DFT-PBEsol gives Sr3CaO12 in C2 (+5.4% shear strain between [010] and [001]) a mean electron mass of 1.37 m_e.

r2SCAN+SOC predicts that B3PAsSb in P3m1 has a mean electron mass of 0.32 m_e.

DFT-r2SCAN predicts that Na7US6 in R3 has a mean electron mass of 9.90 m_e.

r2SCAN+rVV10 predicts that C9H14ClNO4 in P-1 has a mean electron mass of 6.40 m_e.

DFT-PBEsol predicts that orthorhombic ZnGeN2 in Pna2_1 has a mean electron mass of 0.18 m_e.

DFT-r2SCAN predicts that BaCl2F8 in I-4 has a mean electron mass of 7.00 m_e.

r2SCAN+rVV10 predicts that RhTe6Br3 in R-3c has a mean electron mass of 0.52 m_e.

DFT-r2SCAN gives PbOs(PO4)2 in C2/m a mean electron mass of 6.40 m_e.

PBEsol+SOC predicts that Sr2CaBN3 in P4/mmm has a mean electron mass of 0.29 m_e.

r2SCAN+U predicts that Rb2ZnCo3F12 in P-1 has a mean electron mass of 36.00 m_e.

DFT-r2SCAN predicts that Cs2Ge4O7 in P-3m1 has a mean electron mass of 0.77 m_e.

DFT-HSE06 gives ZnInAsSe in R3m a mean electron mass of 0.07 m_e.

HSE06+D3 gives C7H6N2 in P2_1 (pressure: 2 GPa) a mean electron mass of 2.48 m_e.

GLLB-SC gives ZnSiN2 in P3m1 a mean electron mass of 0.27 m_e.

DFT-r2SCAN predicts that TlYMo2O8 in P-3m1 has a mean electron mass of 1.70 m_e.

DFT-r2SCAN gives BiF3 in P6_3/mmc a mean electron mass of 2.20 m_e.